First-principles data

At the r²SCAN level, La2Ir3Al5 [Ibam] shows a calculated band gap with SOC of 0.00 eV.
According to r²SCAN+rVV10, Fd-3m HfMo2(111) grown on Fm-3m Cu(111), coincidence cell 2 has an ideal work of separation of 4.00 J m⁻², a shortest nearest-neighbour distance across the interface of 2.53 Å and a Φ(film) − Φ(substrate) of -0.115 eV.
At the HSE level, ZnIr2Sn2 [P-3m1] (constrained to the MgIr2Sn2 lattice) shows a N(E) within ~0.2 eV of EF of 0.317 states/eV per atom.
According to r²SCAN+rVV10, RbAs [P212121] (at a temperature of 300 K) has a size of cubic forces relative to harmonic forces in per cent for classical thermal motion of 27, a four-phonon scattering as a percentage of all scattering of heat-carrying phonons of 10 and a coherence contribution to lattice thermal conductivity in percent of 20.